First-principles data

Calculations on PdCoSb4 in P2/m with r²SCAN yield a nearest neighbours (Co–Sb) of 2.48 Å and a nearest neighbours (Pd–Sb) of 2.69 Å.
With r2SCAN+U+rVV10, we obtain for VAgCs2Br6 in Fm-3m a nearest neighbours (V–Br) of 2.56 Å, a nearest neighbours (Ag–Br) of 2.81 Å and a nearest neighbours (Cs–Br) of 3.80 Å.
With r²SCAN, we obtain for Co5TiSc2B2 in P4/mbm a nearest neighbours (Co–B) of 2.07 Å, a nearest neighbours (Ti–Co) of 2.53 Å and a nearest neighbours (Sc–B) of 2.54 Å.
With r²SCAN, we obtain for Ba5Rh in Pmma a nearest neighbours (Ba–Rh) of 3.04 Å and a nearest neighbours (Ba–Ba) of 3.87 Å.
With r2SCAN+U+rVV10, we obtain for Rb3Mn2Br8 in R-3m a nearest neighbours (Mn–Br) of 2.45 Å and a nearest neighbours (Rb–Br) of 3.28 Å.
Calculations on C4H12N14O2 in P21/c with r2SCAN+rVV10 yield a nearest neighbours (H–N) of 1.01 Å, a nearest neighbours (O–N) of 1.28 Å, a nearest neighbours (N–N) of 1.31 Å and a nearest neighbours (C–N) of 1.33 Å.
Calculations on TiRhZn in Cmcm with r²SCAN yield a nearest neighbours (Zn–Zn) of 2.51 Å and a nearest neighbours (Ti–Rh) of 2.60 Å.
Calculations on VSnKTe4 in Pm with r2SCAN+rVV10 yield a nearest neighbours (V–Te) of 2.76 Å, a nearest neighbours (Sn–Te) of 2.93 Å and a nearest neighbours (K–Te) of 3.48 Å.